Computed values

Within DFT-r2SCAN, Y3Ga2Sn2 (space group #71) is found to have an energy above hull (E_hull) of 55 meV atom⁻¹, a cohesive energy of the solid of 4.27 eV atom⁻¹, a D(E_F) of 0.57 per eV per atom, a γ_bare of 9.45 mJ/(mol K²), a density of 6.15 g/cc and a formation energy with SOC of -0.765 eV atom⁻¹.
Within DFT-r2SCAN, Y2MnGe3 (space group #25) is found to have an energy above hull (E_hull) of 133 meV atom⁻¹, a cohesive energy of the solid of 4.47 eV atom⁻¹, a D(E_F) of 0.47 per eV per atom, a γ_bare of 6.72 mJ/(mol K²) and a density of 5.97 g/cc.
Within DFT-r2SCAN, MnPt5Ga (space group #123) is found to have an energy above hull (E_hull) of 70 meV atom⁻¹, a cohesive energy of the solid of 5.40 eV atom⁻¹, a D(E_F) of 0.69 per eV per atom, a γ_bare of 11.34 mJ/(mol K²), a density of 16.6 g/cc and a formation energy with SOC of -0.440 eV atom⁻¹.
SrMgGa2Si (space group #44) was studied in DFT-r2SCAN, where its energy above hull (E_hull) equals 62 meV atom⁻¹, its cohesive energy of the solid equals 3.16 eV atom⁻¹, its D(E_F) equals 0.26 per eV per atom, its γ_bare equals 3.05 mJ/(mol K²) and its density equals 4.31 g/cc.
Within DFT-r2SCAN, Sc2TiCo5Si2 (space group #127) is found to have an energy above hull (E_hull) of 98 meV atom⁻¹, a cohesive energy of the solid of 5.07 eV atom⁻¹, a D(E_F) of 0.21 per eV per atom, a γ_bare of 4.9 mJ/(mol K²) and a density of 6.06 g/cc.
NiIr3 (space group #12) was studied in DFT-r2SCAN, where its energy above hull (E_hull) equals 18 meV atom⁻¹, its cohesive energy of the solid equals 6.50 eV atom⁻¹, its D(E_F) equals 0.92 per eV per atom, its γ_bare equals 8.68 mJ/(mol K²), its density equals 19.6 g/cc and its formation energy with SOC equals 0.000 eV atom⁻¹.
Within DFT-r2SCAN, Ta3Ga2C (space group #213) is found to have an energy above hull (E_hull) of 50 meV atom⁻¹, a cohesive energy of the solid of 6.64 eV atom⁻¹, a D(E_F) of 0.24 per eV per atom, a γ_bare of 3.36 mJ/(mol K²), a density of 13.28 g/cc and a formation energy with SOC of -0.453 eV atom⁻¹.
LaPtCuGe2 (space group #119) was studied in DFT-r2SCAN, where its energy above hull (E_hull) equals 37 meV atom⁻¹, its cohesive energy of the solid equals 5.04 eV atom⁻¹, its D(E_F) equals 0.36 per eV per atom, its γ_bare equals 4.25 mJ/(mol K²), its density equals 9.53 g/cc and its formation energy with SOC equals -0.776 eV atom⁻¹.
Within DFT-r2SCAN, La2IrPdP2O2 (space group P-4m2) is found to have an energy above hull (E_hull) of 46 meV atom⁻¹, a cohesive energy of the solid of 6.05 eV atom⁻¹, a D(E_F) of 0.44 per eV per atom, a γ_bare of 8.40 mJ/(mol K²), a density of 7.82 g/cc and a formation energy with SOC of -2.109 eV atom⁻¹.
La2Cu4AuGe3 (space group P-4m2) was studied in DFT-r2SCAN, where its energy above hull (E_hull) equals 53 meV atom⁻¹, its cohesive energy of the solid equals 4.39 eV atom⁻¹, its D(E_F) equals 0.37 per eV per atom, its γ_bare equals 8.8 mJ/(mol K²), its density equals 8.54 g/cc and its formation energy with SOC equals -0.544 eV atom⁻¹.
Within DFT-r2SCAN, ZrNi2Si2 (space group #129) is found to have an energy above hull (E_hull) of 11 meV atom⁻¹, a cohesive energy of the solid of 5.70 eV atom⁻¹, a D(E_F) of 0.36 per eV per atom, a γ_bare of 4.20 mJ/(mol K²) and a density of 6.51 g/cc.
Cu8TeS4 (space group #8) was studied in DFT-r2SCAN, where its energy above hull (E_hull) equals 75 meV atom⁻¹, its cohesive energy of the solid equals 3.63 eV atom⁻¹, its D(E_F) equals 0.41 per eV per atom, its γ_bare equals 12.5 mJ/(mol K²), its density equals 5.44 g/cc and its formation energy with SOC equals -0.146 eV atom⁻¹.